First-principles data

## Y₃VO₆ [No. 36], element: O
harmonic phonons in HSE06 (with PBEsol+U's Born charges) results
HSE06 ratio of the top to the bottom of the first phonon gap (1 if gapless): 1.02
zero-point vibrational energy calculated with HSE06: 61.6 meV/atom
vibrational contribution to the entropy at T = 298 K at the HSE06 level: 198 J/(mol K)
heat capacity at 298 K in the harmonic approximation (HSE06): 198 J/(mol K)
average O phonon frequency (HSE06): 408 cm^-1
O mean force constant ⟨F⟩ from HSE06: 177 N/m

## Li9O4 [P-31m], element: O
harmonic phonons in HSE06 (as a correction to r2SCAN's) results
HSE06 ratio of the top to the bottom of the first phonon gap (1 if gapless): 1
zero-point vibrational energy calculated with HSE06: 79.0 meV/atom
vibrational contribution to the entropy at T = 298 K at the HSE06 level: 166 J/(mol K)
heat capacity at 298 K in the harmonic approximation (HSE06): 229 J/(mol K)
average O phonon frequency (HSE06): 376 cm^-1
O mean force constant ⟨F⟩ from HSE06: 145 N/m

## ZrSn₂ [No. 180]
harmonic phonons in HSE06 (as a correction to r2SCAN's) results
HSE06 ratio of the top to the bottom of the first phonon gap (1 if gapless): 1
zero-point vibrational energy calculated with HSE06: 24.2 meV/atom
vibrational contribution to the entropy at T = 298 K at the HSE06 level: 114.9 J/(mol K)
heat capacity at 298 K in the harmonic approximation (HSE06): 72.3 J/(mol K)

## Li2O2 [P-62m], element: Li
harmonic phonons in HSE06 (as a correction to r2SCAN's) results
HSE06 ratio of the top to the bottom of the first phonon gap (1 if gapless): 1.37
zero-point vibrational energy calculated with HSE06: 74.0 meV/atom
vibrational contribution to the entropy at T = 298 K at the HSE06 level: 61.6 J/(mol K)
heat capacity at 298 K in the harmonic approximation (HSE06): 73.6 J/(mol K)
lithium phonon band centre (HSE06 hybrid functional): 394 cm^-1
Li mean force constant ⟨F⟩ from HSE06: 69 N/m
experiment: Li2O2 (P63/mmc): standard entropy 56.48 J/(mol K) (298 K), heat capacity 16.88 cal/(mol K) (298 K)